DFT results

compound	symmetry	system	theory	result
NbAuAl2	P4/mmm	-1% biaxial strain in the (100) plane	PET-OMat-S (machine-learned potential)	minimum optical phonon frequency ω_min at the Γ point (imaginary modes negative) 102.3 cm^-1
Sn6STe5	#164	-	DFT-LDA	minimum optical phonon frequency ω_min at the Γ point (imaginary modes negative) -42.95 cm^-1
barium orthostannate	#55	lattice fixed to that of Ba2PtO4	DFT (PBEsol)	minimum optical phonon frequency ω_min at the Γ point (imaginary modes negative) 64.85 cm^-1
TaN2F4	#2	+3% uniaxial deformation along [001], cell otherwise fixed	rVV10	minimum optical phonon frequency ω_min at the Γ point (imaginary modes negative) 14.09 cm^-1
WRb2O2F4	#12	lattice fixed to that of K2WO2F4	r2SCAN meta-GGA	minimum optical phonon frequency ω_min at the Γ point (imaginary modes negative) 76.82 cm^-1; ε∞ (isotropic average) 2.674; zero-frequency electronic refractive index (directional average) 1.635
Mg2EuAs2	P-3m1	-1% biaxial strain in the (0001) plane	r2SCAN meta-GGA	minimum optical phonon frequency ω_min at the Γ point (imaginary modes negative) 99.41 cm^-1
W3Si4	#139	+2.25% shear, axes [110] and [001]	r2SCAN meta-GGA	minimum optical phonon frequency ω_min at the Γ point (imaginary modes negative) 130.5 cm^-1
Mo5Nb2Ta	#139	ε_biax = -0.5% in the (001) plane	r2SCAN meta-GGA	minimum optical phonon frequency ω_min at the Γ point (imaginary modes negative) 129.5 cm^-1
Mg4CdS2Se3	#44	-	r2SCAN meta-GGA	minimum optical phonon frequency ω_min at the Γ point (imaginary modes negative) 43.90 cm^-1
AlFe2Si	#123	ε_biax = -3.6% in the (100) plane	DFT (PBEsol)	minimum optical phonon frequency ω_min at the Γ point (imaginary modes negative) 232.9 cm^-1
Ru4Cu3NiP4	P-43m	on the lattice of Ru4NiPd3P4	HSE06 hybrid DFT	minimum optical phonon frequency ω_min at the Γ point (imaginary modes negative) 75.27 cm^-1
PbAlLa2	#38	-	DFT (PBEsol)	minimum optical phonon frequency ω_min at the Γ point (imaginary modes negative) 73.35 cm^-1
LiAgPbF6	P312	-	HSE06 hybrid DFT	minimum optical phonon frequency ω_min at the Γ point (imaginary modes negative) -40.77 cm^-1
Al2BeTe3Se	#1	-	DFT (PBEsol)	minimum optical phonon frequency ω_min at the Γ point (imaginary modes negative) 72.73 cm^-1; ε∞ (isotropic average) 8.003; zero-frequency electronic refractive index (directional average) 2.829
PtBa3O4	#139	ε_biax = +0.5% in the (001) plane	DFT-LDA	minimum optical phonon frequency ω_min at the Γ point (imaginary modes negative) 30.62 cm^-1
K2NiF4-type ZrBa2O4	-	ε_biax = -1.5% in the (001) plane	DFT (PBEsol)	minimum optical phonon frequency ω_min at the Γ point (imaginary modes negative) 84.25 cm^-1; ε∞ (isotropic average) 4.580; zero-frequency electronic refractive index (directional average) 2.140; refractive index difference ne − no 0.022